First-principles data

formula	symmetry	functional	result
BaCa2P2	P-3m1	r²SCAN	lowest zone-centre optic mode frequency (negative when imaginary) 84.01 1/cm; average linear CTE at 300 K 11.89 ppm/°C; in-plane (⊥ c) coefficient of linear thermal expansion at 300 K 10.31 ppm/°C; linear thermal expansion coefficient parallel to the c axis at 300 K 15.06 ppm/°C; Grüneisen γ(300 K) 1.188; Cp at 300 K 118.65 J/(mol K)
MgNiSi	P4/nmm	GGA-PBEsol	lowest zone-centre optic mode frequency (negative when imaginary) 165.7 1/cm; average linear CTE at 300 K 13.57 ppm/°C; Grüneisen γ(300 K) 1.561; Cp at 300 K 69.36 J/(mol K); entropy at 298.15 K 78.27 J/(mol K)